First-principles data

With PBEsol, we obtain for ScPt₇ (space group Fm3̄m, cubic) a cell volume V of 488.1 Å³ and a number of formula units Z of 4.

Calculations on RbCdYF6 (space group P312) with LDA yield a volume of the unit cell (9 atoms) of 166.9 Å³.